DFT results

Calculations on monoclinic Mn$_3$TeO$_8$ in No. 12 with r²SCAN+U+rVV10 yield a conduction-band effective mass of 1.50 m_0.

With r²SCAN+rVV10, we obtain for orthorhombic MgSiAsP in No. 24 a conduction-band effective mass of 0.34 m_0.

With r²SCAN, we obtain for CsY(CO3)2 in C2/c a conduction-band effective mass of 1.20 m_0.

With r²SCAN+rVV10, we obtain for Rb4La3CeSe8 in R-3m a conduction-band effective mass of 14.00 m_0.

Calculations on orthorhombic CdSbS$_2$Cl in No. 62 with r²SCAN yield a conduction-band effective mass of 0.44 m_0.

With r²SCAN+rVV10, we obtain for Sm2USe5 in Pnma a conduction-band effective mass of 1.50 m_0.

Calculations on monoclinic ordered Al$_{0.75}$Ga$_{0.25}$SnTe in No. 6 with HSE06+D3(BJ) (remark: doubtful: the gap is so narrow that the bands may be inverted) yield a conduction-band effective mass of 0.42 m_0.

Calculations on tetragonal ordered Hf$_{0.25}$Zr$_{0.75}$S$_2$ in No. 115 with GGA-PBEsol yield a conduction-band effective mass of 0.24 m_0.

Calculations on monoclinic C$_4$H$_{16}$I$_4$N$_2$O$_2$Sn in No. 14 with r²SCAN+rVV10 yield a conduction-band effective mass of 0.30 m_0.

With r²SCAN+rVV10, we obtain for triclinic PbZnSn$_2$Cl$_8$ in No. 2 a conduction-band effective mass of 1.40 m_0.

Calculations on rhombohedral ordered Sn$_{2.5}$Si$_{0.5}$N$_4$ in No. 166 with GLLB-SC yield a conduction-band effective mass of 0.16 m_0.

Calculations on orthorhombic RbLiThS$_3$ in No. 63 with r²SCAN+rVV10 yield a conduction-band effective mass of 1.00 m_0.